Calculated properties

| Formula | Space group | Theory | Result |
|---|---|---|---|
| Sr2Pt3AgSb4 | P-4m2 | r2SCAN meta-GGA | Im ε<sub>inter</sub> at ħω = 3 eV 10; Im ε<sub>inter</sub> at ħω = 5 eV 7.3 |
| Au<sub>12</sub>La<sub>2</sub>Pd<sub>5</sub> | R-3m | r2SCAN meta-GGA | Im ε<sub>inter</sub> at ħω = 3 eV 12; Im ε<sub>inter</sub> at ħω = 5 eV 5.8 |
| As<sub>3</sub>La<sub>2</sub>Y | I4/mmm | r2SCAN+rVV10 | Im ε<sub>inter</sub> at ħω = 0.5 eV 5.3; Im ε<sub>inter</sub> at ħω = 0.75 eV 9.6; Im ε<sub>inter</sub> at ħω = 1 eV 9.1; Im ε<sub>inter</sub> at ħω = 1.25 eV 9.0; Im ε<sub>inter</sub> at ħω = 1.5 eV 9.0; Im ε<sub>inter</sub> at ħω = 2 eV 8.7 |
| GeMgSr | P-62m | r2SCAN meta-GGA | Im ε<sub>inter</sub> at ħω = 0.5 eV 2.2; Im ε<sub>inter</sub> at ħω = 0.75 eV 1.9; Im ε<sub>inter</sub> at ħω = 1 eV 2.3; Im ε<sub>inter</sub> at ħω = 1.25 eV 4.3; Im ε<sub>inter</sub> at ħω = 1.5 eV 15; Im ε<sub>inter</sub> at ħω = 2 eV 33 |
| Mg<sub>5</sub>Rh<sub>2</sub>Y | Immm | r2SCAN meta-GGA | Im ε<sub>inter</sub> at ħω = 3 eV 11; Im ε<sub>inter</sub> at ħω = 5 eV 3.7 |
| Ga<sub>5</sub>PdSc<sub>3</sub> | P-62m | r2SCAN meta-GGA | Im ε<sub>inter</sub> at ħω = 3 eV 17; Im ε<sub>inter</sub> at ħω = 5 eV 10 |
| Hf<sub>5</sub>OSn<sub>3</sub> | P6<sub>3</sub>/mcm | r2SCAN meta-GGA | Im ε<sub>inter</sub> at ħω = 0.5 eV 56; Im ε<sub>inter</sub> at ħω = 0.75 eV 32; Im ε<sub>inter</sub> at ħω = 1 eV 22; Im ε<sub>inter</sub> at ħω = 1.25 eV 20; Im ε<sub>inter</sub> at ħω = 1.5 eV 17; Im ε<sub>inter</sub> at ħω = 2 eV 20 |
| BPd<sub>2</sub>Rh<sub>4</sub>Sn<sub>2</sub> | I4/mmm | r2SCAN meta-GGA | Im ε<sub>inter</sub> at ħω = 3 eV 14; Im ε<sub>inter</sub> at ħω = 5 eV 8.7 |